{"formula": "ZrCr4N5", "sg": "R-3m", "xc": "MACE-MPA-0 (machine-learned potential)", "unit cell volume (hexagonal axes, 30 atoms) [Å³]": 283.6}
{"formula": "NaAlMo2O8", "sg": "P-3m1", "xc": "PET-MAD-S 1.6 (machine-learned potential)", "volume of the conventional unit cell [Å³]": 167.1, "number of atoms in the cell": 12}
{"formula": "BaPtSnGe2", "sg": "I4mm", "xc": "r²SCAN", "unit cell volume (10 atoms) [Å³]": 235.1, "volume per atom [Å³]": 23.51}
{"formula": "HfCrPt6", "sg": "P4/mmm", "xc": "r²SCAN-L", "unit cell volume [Å³]": 126.3, "number of formula units Z": 1}
{"formula": "Ti2MnFe", "sg": "Pm-3m", "xc": "LDA", "remark": "doubtful", "unit cell volume (16 atoms) [Å³]": 194.1, "volume per atom [Å³]": 12.13}
{"formula": "alpha-CsSO2F", "sg": "Pnma", "xc": "GGA-PBEsol", "volume of the conventional unit cell (Z = 4) [Å³]": 440.6}
{"formula": "BaAgO2", "sg": "P4/mmm", "xc": "LDA", "unit cell volume [Å³]": 62.88, "number of atoms in the cell": 4}
{"formula": "Sn6Al2PN", "sg": "C2/m", "xc": "HSE06", "volume of the conventional unit cell (20 atoms) [Å³]": 438.9, "volume per atom [Å³]": 21.95}
{"formula": "Na2TlBiI6", "sg": "R3", "xc": "r²SCAN+rVV10", "unit cell volume (hexagonal axes) [Å³]": 1221, "number of atoms in the cell": 30, "volume per atom [Å³]": 40.69}
{"formula": "beta-W-type Nb3In", "xc": "WC", "cell volume (8 atoms) [Å³]": 146.1}
{"formula": "BaSrScTiO6", "sg": "F-43m", "xc": "GGA-PBEsol", "unit cell volume [Å³]": 520.6, "number of atoms in the cell": 40, "volume per atom [Å³]": 13.01}
{"formula": "Li2ReBr6", "sg": "P-31m", "xc": "LDA", "remark": "not the ground state", "cell volume V [Å³]": 209.6, "number of formula units Z": 1}
{"formula": "AlAg", "sg": "Pmmn", "xc": "GGA-PBEsol", "volume of the unit cell (Z = 2) [Å³]": 64.50}
{"formula": "SnHfO4", "sg": "I41/a", "xc": "revTPSS", "volume of the conventional unit cell (24 atoms) [Å³]": 270.9}
{"formula": "Zr2As2TeS", "sg": "Imm2", "xc": "r²SCAN", "volume of the unit cell [Å³]": 256.0, "number of formula units Z": 2, "volume per atom [Å³]": 21.33}
{"formula": "CuAu-ordered Ga2PAs", "sg": "P-4m2", "xc": "LDA", "unit-cell volume [Å³]": 84.36, "number of atoms in the cell": 4, "volume per atom [Å³]": 21.09}